{"formula": "Ni", "source": "experimental", "Sommerfeld coefficient [mJ/(mol K²)]": 7.28}
{"formula": "MoC0.42 (β-Mo2C, hexagonal L3', carbon disordered)", "source": "experimental", "Sommerfeld coefficient [mJ/(mol K²)]": 2.94}